{"formula": "Nb2BiO6", "sg": "C2/m, No. 12", "xc": "PBEsol+DMFT at 600 K, paramagnetic", "mass enhancement m*/m from DFT+DMFT": 1.45, "Sommerfeld constant per formula unit calculated within DMFT [mJ/(mol K²)]": 15.9, "DMFT instantaneous local magnetic moment [μB]": 1.412, "DMFT local moment m_loc on long timescales [μB]": 0.31, "DMFT spectral gap in the paramagnetic state [eV]": 0.0}
{"formula": "Co2IrNb", "sg": "Amm2, No. 38", "xc": "LDA", "computed band-gap energy [eV]": 0.00}
{"formula": "Sc2O2Se", "sg": "P-3m1, No. 164", "xc": "vdW-DF3-opt2", "mean atomic volume [Å³/atom]": 14.2}
{"formula": "C32H32N2", "sg": "P-1", "xc": "r2SCAN+rVV10 shifted to the HSE06 gap", "threshold energy for direct absorption of 1 per micrometer [eV]": 3.34, "computed absorption threshold measured from the band-gap energy [eV]": 0.06, "threshold energy for direct absorption of 10 per micrometer [eV]": 3.40, "absorption coefficient at 589 nm from direct transitions [per μm]": 0.00, "η_max of an ideal 0.5 μm thick solar cell (direct transitions only) [%]": 2.1}
{"formula": "Sc4Ba3O9", "sg": "R-3m, No. 166", "case": "p-type carriers", "xc": "HSE06 + SOC", "peak relaxation-time-normalized power factor at 300 K [×10¹⁰ W/(m K² s)]": 6.8, "peak relaxation-time-normalized power factor at 600 K [×10¹⁰ W/(m K² s)]": 21, "peak relaxation-time-normalized power factor at 900 K [×10¹⁰ W/(m K² s)]": 33}
{"formula": "HfSiTe4 (010) surface", "sg": "Cmc21, No. 36", "case": "Te termination above Te and Te, from the bulk band edges", "xc": "HSE06", "E_vac − E_VBM [eV]": 4.77}
{"formula": "BiPb2Eu", "sg": "P4/mmm, No. 123", "xc": "r2SCAN+rVV10", "barycentre of the filled part of the Pb 6p band referenced to the Fermi energy [eV]": -2.55, "Bi 6s electron count per atom (filled states)": 1.7, "barycentre of the filled part of the Bi 6s band referenced to the Fermi energy [eV]": -10.94, "Bi 6p electron count per atom (filled states)": 3.2, "barycentre of the filled part of the Bi 6p band referenced to the Fermi energy [eV]": -2.56}
{"formula": "Nb2BSb", "sg": "P63/mmc, No. 194", "xc": "r²SCAN", "free-carrier plasma energy without interband screening [eV]": 3.51, "smallest principal Drude plasma energy ħω_p [eV]": 2.76, "lowest bulk plasmon energy [eV]": 19.59, "solar energy absorption of an opaque layer [%]": 45, "visible light transmittance of a 10 nm film [%]": 26, "spectral width of the hyperbolic regime [eV]": 0.00}
{"formula": "Ga4Rh (001) surface", "sg": "P-421c, No. 114", "case": "6.5-Å-thick slab", "xc": "PBEsol+DMFT", "largest local d moment surviving at long times in the paramagnet [μB]": 0.042, "maximum equal-time d-shell moment [μB]": 1.155, "ratio of the quasiparticle effective mass to the band mass": 1.033}
{"formula": "PdZn8", "sg": "I4/mmm", "xc": "r²SCAN", "d_NN(Zn–Zn) [Å]": 2.67, "nearest-neighbour Pd–Zn distance [Å]": 2.70}
{"formula": "GaHgMn2", "sg": "P4/mmm, No. 123", "xc": "PET-OMat-S (machine-learned potential)", "Voigt–Reuss–Hill shear modulus [GPa]": 41.74, "E_Hill [GPa]": 105.6, "second-order elastic constant C11 [GPa]": 114.4, "second-order elastic constant C12 [GPa]": 48.95, "second-order elastic constant C13 [GPa]": 56.79, "second-order elastic constant C33 [GPa]": 121.4}
{"formula": "Au6Ag9KRb2 (10-11) surface", "sg": "P6/mmm, No. 191", "xc": "r²SCAN", "vacuum work function [eV]": 3.44}
{"formula": "CsRuP2O7", "sg": "C2", "xc": "r²SCAN", "mean atomic volume [Å³/atom]": 17.4}
{"formula": "boron disulfide (BS2)", "sg": "P21/c, No. 14", "xc": "r2SCAN+rVV10", "elastic stiffness constant C44 [GPa]": 4.7, "elastic stiffness constant C55 [GPa]": 5.5, "elastic stiffness constant C66 [GPa]": 11.0, "elastic stiffness constant C15 [GPa]": 1.3, "elastic stiffness constant C25 [GPa]": 0.6, "elastic stiffness constant C35 [GPa]": -0.1}
{"formula": "Ga3V4Ti2N3", "sg": "C2/c, No. 15", "xc": "r²SCAN", "elastic stiffness constant C44 [GPa]": 136, "elastic stiffness constant C55 [GPa]": 136, "elastic stiffness constant C66 [GPa]": 109, "elastic stiffness constant C15 [GPa]": -0.6, "elastic stiffness constant C25 [GPa]": -2.2, "elastic stiffness constant C35 [GPa]": 1.1}
{"formula": "Tl2Cs2Te2Se", "sg": "C2/m, No. 12", "xc": "r2SCAN+rVV10", "nearest-neighbour Tl–Se distance [Å]": 2.73, "nearest-neighbour Tl–Te distance [Å]": 3.07, "nearest-neighbour Cs–Se distance [Å]": 3.56}
{"formula": "YbNi5Si3", "sg": "Pnma", "xc": "r²SCAN", "Yb 5d electron count per atom (filled states)": 2.4, "barycentre of the filled part of the Yb 5d band referenced to the Fermi energy [eV]": -4.08, "Yb 4f electron count per atom (filled states)": 13.6, "barycentre of the filled part of the Yb 4f band referenced to the Fermi energy [eV]": -0.73, "Ni 3d electron count per atom (filled states)": 8.9, "barycentre of the filled part of the Ni 3d band referenced to the Fermi energy [eV]": -2.38}
{"formula": "Sn2InBiTe4", "sg": "I-4m2, No. 119", "xc": "r2SCAN+rVV10", "unscreened plasma frequency [eV]": 2.67, "Fermi velocity v_F (rms) [×10⁵ m/s]": 6.19, "resistivity–mean free path product (ρλ) [×10⁻¹⁶ Ω m²]": 47.8, "lowest free-carrier plasma energy [eV]": 2.28, "plasma frequency along the direction where it is highest [eV]": 2.84, "ρ × λ (best axis) [×10⁻¹⁶ Ω m²]": 44.2}
{"formula": "RuSbAs", "sg": "P21/c", "case": "(010) surface, 16.1 Å film", "xc": "HSEsol", "computed E_g^dir [eV]": 0.620}
{"formula": "RhLaSi", "sg": "P4/nmm, No. 129", "xc": "HSE06", "remark": "doubtful: it relaxed to a cell whose proportions differ from the given one's by over 8%", "Voigt–Reuss–Hill shear modulus [GPa]": 48.78, "E_Hill [GPa]": 115.5, "second-order elastic constant C11 [GPa]": 187.4, "second-order elastic constant C12 [GPa]": 68.34, "second-order elastic constant C13 [GPa]": 31.92, "second-order elastic constant C33 [GPa]": 47.64}
{"formula": "TiC (100) on a ScAuSn (100) substrate", "xc": "r2SCAN+rVV10", "smallest cross-interface atomic separation [Å]": 2.15, "interfacial dipole energy [eV]": 0.38}
{"formula": "CdFeRhSc", "sg": "F-43m, No. 216", "xc": "PET-OMat-S (machine-learned potential)", "min. optical phonon freq. at Γ (imag. as negative) [cm-1]": 118.5}
{"formula": "lithium gallium nitride (Li3GaN2)", "sg": "Ia-3, No. 206", "xc": "r²SCAN", "constant-volume specific heat (Cv, 298 K) [J/g·K]": 0.890}
{"formula": "BiBa2SbO5", "sg": "P21, No. 4", "xc": "PBEsol", "electron effective mass [m0]": 0.60}